Simulation summary

Fe₂Te₄O₁₁ (P2₁/c, #14) by r2SCAN+U -> energy above hull 0.0 meV/atom, density 5.39 g/cm³, formation energy with spin-orbit coupling -1.306 eV/atom
Rb₂SeO₃ (P321, #150) by r²SCAN -> energy above hull 0.0 meV/atom, cohesive energy 3.67 eV/atom, density 3.81 g/cm³
Al2VO4(OH)3 (C2/m) by r²SCAN -> energy above hull 0.0 meV/atom, cohesive energy 5.32 eV/atom, density 2.66 g/cm³
Mn₅Si₃O₁₂ (I4₁/a, #88) by r2SCAN+U -> energy above hull 40 meV/atom, density 4.41 g/cm³
Fr2TlCeF6 (Fm-3m) by r2SCAN+U -> energy above hull 17 meV/atom, density 6.17 g/cm³
Bi₂LaRb₃S₆ (C2/m, #12) by r2SCAN+rVV10 -> energy above hull 0.0 meV/atom, cohesive energy 3.88 eV/atom, density 4.80 g/cm³, formation energy with spin-orbit coupling -1.297 eV/atom